Ag4SiSe4(010) surface [Cm, #8], 17.6 Å thick film | PBEsol | γ_surf: 0.22 J/m2
V2FeRh [Pmma, #51] | r2SCAN | net magnetic moment μ: 0.00 μB/atom
SiAsSe [Pnna, #52], 300 K | r2SCAN+rVV10 | median heat-carrier MFP: 68 nm | median heat-carrier speed: 2.1 km s⁻¹ | median τ_ph (heat carriers): 29 ps
LaPt2Al3 [P6/mmm] | r2SCAN | C11: 192 GPa | C12: 78.9 GPa | C13: 98.6 GPa | C33: 246 GPa | C44: 61.0 GPa
FePdTeO6 [C2, #5] | r2SCAN+U | net magnetic moment μ: 0.00 μB/atom
α-quartz GeO2, N_O-Si_Ge | r2SCAN (remark: the host may rearrange around N_O–Si_Ge(+2)) | double donor level (+2/+1) above E_v: 0.10 eV
A15 Nb3Pt [Pm-3n] | r2SCAN | superconducting T_c for a Coulomb pseudopotential of 0.10: 29 K | superconducting T_c for a Coulomb pseudopotential of 0.16: 24 K
CaErAgTe3 [P2_1/m, #11] | r2SCAN+rVV10 | electron DOS effective mass: 0.46 mₑ | conduction band effective density of states N_c at room temperature: 7.8e+18 cm^-3 | energy separation to the next conduction band: 0.29 eV | effective mass of a hole (m*_h): 0.43 mₑ | density-of-states mass m_d* for holes: 0.70 mₑ | hole effective density of states (Nv) at room temperature: 1.5e+19 cm^-3
Ru on an InGaAs2(001) substrate | r2SCAN with HSE06 band edges (remark: this method failed a lab check: a barrier's change between two contacts on one III–V crystal; this method failed a lab check: a barrier's change between two nitrides or other such compounds on Si or Ge) | Schottky barrier to the conduction band: -0.08 eV | Schottky barrier to the valence band: 0.60 eV
GdLuS3 [Cmcm, #63] | r2SCAN shifted to the HSE06 gap | n_∞: 2.58 | high-frequency relative permittivity: 6.67 | n(589 nm): 2.78 | static electronic birefringence: 0.089 | birefringence at 589 nm: 0.121 | optical absorption edge at 1 μm⁻¹ (direct transitions only): 2.56 eV
AmTeO5 [P-1, #2] | HSE06 | calculated minimum vertical gap between the valence and conduction bands: 2.44 eV
C20H20N4 [P-1, #2] | HSE06 | calculated band gap E_g: 3.86 eV